r2SCAN+rVV10 run on rubidium uranium tin selenide (Rb2USnSe4) in P2/m finished: sizes of spin moments (with spin-orbit coupling, U) = 1.90 μB
r2SCAN+rVV10 run on CdGeAs2(100)/MgGeAs2(100) junction, coincidence cell 2 finished: work of separation = 2.40 J/m², shortest distance across = 2.43 Å
DD-RSH-CAM run on half-Heusler ZrCoBi, H interstitial finished: transition level above valence band (+1/0) = 0.94 eV, transition level below conduction band (+1/0) = 0.03 eV
HSE06 + spin-orbit coupling run on SiS in Cmc21, electrons finished: highest power factor over relaxation time (300 K) = 6.8 ×10¹⁰ W/(m K² s), highest power factor over relaxation time (600 K) = 18 ×10¹⁰ W/(m K² s), highest power factor over relaxation time (900 K) = 30 ×10¹⁰ W/(m K² s)
DFT (r2SCAN) run on La-Y-Pt compound LaY2Pt4 in Immm finished: interband ε2 (0.5 eV) = 57, interband ε2 (0.75 eV) = 40, interband ε2 (1 eV) = 29, interband ε2 (1.25 eV) = 17, interband ε2 (1.5 eV) = 14, interband ε2 (2 eV) = 15
DFT (r2SCAN) run on titanium nickel gallium antimonide (Ti2Ni2GaSb) in I-42d, at 600 kelvin finished: cubic forces at classical thermal displacements percent of harmonic = 19, four phonon percent of heat carrying phonons scattering = 5, tunnelling percent of conductivity = 5
DFT (r2SCAN) run on ScHfN in P3m1 finished: field gradient Vzz (Sc) = -1.58 ×10²¹ V/m², field gradient's asymmetry (Sc) = 0.00, quadrupole coupling size (Sc) = 8.43 MHz, highest NQR line (Sc) = 1.81 MHz, field gradient Vzz (Hf) = 9.48 ×10²¹ V/m², field gradient's asymmetry (Hf) = 0.00
r2SCAN+rVV10 with HSE06 band edges run on InSe(0001) [P63/mmc]/BaI2(001) interface finished: valence offset (film less substrate) = 0.0857 eV, conduction offset (film less substrate) = -2.69 eV
r2SCAN+rVV10 with HSE06 band edges run on stibioclaudetite (SbAsO3) in P21/c, H interstitial, under the most favorable growth conditions for the defect finished: formation energy with Fermi level at valence band top (charge +1) = -1.16 eV, formation energy with Fermi level at valence band top (charge 0) = 2.04 eV, formation energy with Fermi level at valence band top (charge -1) = 4.96 eV
DFT (r2SCAN) run on zirconium iron selenide (Zr6FeSe2) in Pnnm finished: mean Bader basin volume (Zr) = 18.6 Å³, mean Bader basin volume (Fe) = 22.4 Å³, mean Bader basin volume (Se) = 24.1 Å³
DFT (r2SCAN) run on LaSiP3 in P21/c, at 300 K finished: lattice thermal conductivity within one 100 nm grain (a) = 3.1 W/(m K), lattice thermal conductivity within one 100 nm grain (b) = 1.8 W/(m K), lattice thermal conductivity within one 100 nm grain (c) = 2.7 W/(m K)
DFT (LDA) run on thallium manganese tin sulfide (Tl2MnSnS4) in I-42m finished: largest spin moment on one atom = 4.283 μB
r2SCAN + spin-orbit coupling run on Mg-V-Pt compound MgVPt6 in P4/mmm finished: orbital moments (spins along c, V) = 0.066 μB, orbital moments (spins along a, V) = 0.052 μB
DFT (r2SCAN) run on Hf-Ru-Al compound Hf5Ru6Al in Immm finished: plasma frequency = 3.85 eV, rms Fermi velocity = 7.10 ×10⁵ m/s, resistivity times mean free path = 24.0 ×10⁻¹⁶ Ω m², lowest plasma frequency = 3.63 eV, highest plasma frequency = 4.19 eV, resistivity times mean free path along best axis = 20.5 ×10⁻¹⁶ Ω m²
r2SCAN + spin-orbit coupling run on GeHF5 in Cc finished: valence spin splitting = 0.00 meV, conduction spin splitting = 0.00 meV
hybrid DFT (HSE06) run on lanthanum scandium telluride (LaSc3Te6) in P21/m finished: calculated least direct gap = 0.49 eV, calculated band gap with spin-orbit coupling = 0.32 eV, calculated least direct gap with spin-orbit coupling = 0.34 eV
DFT (r2SCAN) run on Zr-Ir-Pd compound Zr4IrPd in Cmmm finished: elastic constant (C11) = 222 GPa, elastic constant (C12) = 114 GPa, elastic constant (C13) = 110 GPa, elastic constant (C22) = 179 GPa, elastic constant (C23) = 113 GPa, elastic constant (C33) = 226 GPa
hybrid DFT (HSE06) run on CaFeCoAs2 in I-4m2 finished: calculated band gap = 0.00 eV
DFT-PBEsol run on Fe6InGe in P4/mmm finished: net moment = 1.68 μB per atom
DFT (r2SCAN) run on scandium neptunium oxide (Sc6NpO12) in R-3 finished: calculated least direct gap = 2.22 eV, calculated band gap with spin-orbit coupling = 1.87 eV
DFT (r2SCAN) run on CsHSO4 in P21/c finished: electrons per atom (filled shells, O 2p) = 4.9, band centre from the valence band top (filled shells, O 2p) = -2.72 eV
r2SCAN+U+rVV10 run on RbCo2RhCl8 in R-3 finished: field gradient Vzz (Rb) = 3.76 ×10²¹ V/m², field gradient's asymmetry (Rb) = 0.00, quadrupole coupling size (Rb) = 12.1 MHz, highest NQR line (Rb) = 6.07 MHz, field gradient Vzz (Co) = 1.23 ×10²¹ V/m², field gradient's asymmetry (Co) = 0.00
DFT (r2SCAN) run on scandium phosphide (Sc3P2) in Pnma finished: mean Bader basin volume (Sc) = 12.8 Å³, mean Bader basin volume (P) = 28.4 Å³
DFT (r2SCAN) run on Mg3STe2 in P-3m1, biaxial ε∥ = -1%, (10-10) plane finished: lowest optical phonon at the zone centre (negative if imaginary) = 68.34 cm⁻¹